At the r2SCAN level, orthorhombic La₂RuRh₄B₄ (space group Fmmm) shows a modulus of rigidity (G) of 96.8 GPa, a Young's modulus (Y) of 248 GPa, a Poisson's ratio σ of 0.28, a calculated density of 8.85 g/cc, a bulk modulus of 191 GPa and a universal anisotropy index A^U of 0.13. At the PBEsol level, orthorhombic MnCoPtNi (space group Pmmm) (under biaxial strain of -0.75% in the (001) plane) shows a volume per atom of 11.8 Å^3/atom. At the HSE06 + spin-orbit coupling level, an In₀.₂₅Ga₀.₇₅As₀.₃₁₂₅P₀.₆₈₇₅/InₓAl₁₋ₓP (x = 0.25) heterostructure on a (001) GaAs substrate shows a conduction band offset of the second layer with respect to the first layer of -0.203 eV, a valence band offset of the first layer with respect to the second layer of 0.544 eV, a calculated E_g(first layer) of 1.708 eV and a calculated E_g(second layer) of 2.049 eV. According to r2SCAN, tetragonal LaCo₂P₂ (space group P4/nmm) has a net magnetization of 0.13 T and a P(E_F) of -2 %. When LaCo2P2 (I4/mmm) is measured, the saturation moment per atom is 0.16 μB.